First-principles data

Within r²SCAN, stannite-type Cu2ZnSnS4 is found to have a copper phonon band centre of 114 cm-1, a zinc phonon band centre of 143 cm-1, a tin phonon band centre of 141 cm-1 and a sulfur phonon band centre of 267 cm-1.
Within r2SCAN+rVV10, Pt2CrSe6 in C2/m is found to have a platinum phonon band centre of 138 cm-1, a chromium phonon band centre of 201 cm-1 and a selenium phonon band centre of 162 cm-1.